{"compound": "NbZn", "space_group": "P4/nmm, tetragonal", "method": "SevenNet-0 (machine-learned potential)", "remark": "doubtful: it relaxed to a cell whose proportions differ from the given one's by over 8%", "unit cell volume (Z = 2) [Å³]": 67.59, "volume per atom [Å³]": 16.90}
{"compound": "K₂MgGeSe₄", "space_group": "I4̄2m, tetragonal", "method": "r2SCAN", "unit-cell volume [Å³]": 434.5, "number of formula units Z": 2}
{"compound": "Sb4S3Te2Se", "space_group": "Pm", "method": "MACE-MPA-0+D3(BJ) (machine-learned potential)", "unit cell volume [Å³]": 556.8, "number of atoms in the cell": 20}
{"compound": "Cs₂HfSeS₂", "space_group": "Cmcm, orthorhombic", "method": "r²SCAN+rVV10", "volume of the unit cell (Z = 4) [Å³]": 806.9}
{"compound": "HfZrTi₂Fe₄Ir₄Ga₄", "space_group": "I4̄2m, tetragonal", "method": "PET-OMat-S (machine-learned potential)", "cell volume V [Å³]": 455.6, "number of formula units Z": 2, "volume per atom [Å³]": 14.24}
{"compound": "Ca₂PdPt₄Sb₃", "space_group": "P4̄m2, tetragonal", "method": "r2SCAN", "volume of the unit cell [Å³]": 214.2, "number of formula units Z": 1, "volume per atom [Å³]": 21.42}
{"compound": "MgTlCl3", "space_group": "Pm-3m", "method": "HSE06", "volume of the conventional unit cell [Å³]": 124.7, "number of formula units Z": 1}
{"compound": "MgWFe₄", "space_group": "F4̄3m, cubic", "method": "r2SCAN", "conventional cell volume (Z = 4) [Å³]": 313.2}
{"compound": "Zn₃SeTe₂", "space_group": "C222₁, orthorhombic", "method": "PBEsol", "unit-cell volume [Å³]": 619.9, "number of formula units Z": 4}
{"compound": "UMn₂Si₂", "space_group": "I4/mmm, tetragonal", "method": "r2SCAN", "conventional cell volume (Z = 2) [Å³]": 166.2}
{"compound": "vanadium monoxide", "space_group": "Pmmn, orthorhombic", "method": "r²SCAN+U", "unit-cell volume [Å³]": 40.04, "number of atoms in the cell": 4}
{"compound": "hafnium silicate", "space_group": "I4₁/amd, tetragonal", "method": "HSE06", "unit cell volume [Å³]": 259.0, "number of formula units Z": 4, "volume per atom [Å³]": 10.79}
{"compound": "LuTiO3Br", "space_group": "C2/m", "method": "r2SCAN", "volume of the conventional unit cell [Å³]": 366.2, "number of formula units Z": 4}
{"compound": "MgSiP2", "space_group": "Cm", "method": "PBEsol", "unit-cell volume (16 atoms) [Å³]": 333.0, "volume per atom [Å³]": 20.81}
{"compound": "CuTlSe₂", "space_group": "P4̄m2, tetragonal", "method": "LDA", "unit cell volume [Å³]": 96.97, "number of atoms in the cell": 4}
{"compound": "tetragonal zircon BiVO4", "space_group": "I41/amd", "method": "r2SCAN", "unit cell volume [Å³]": 344.9, "number of formula units Z": 4}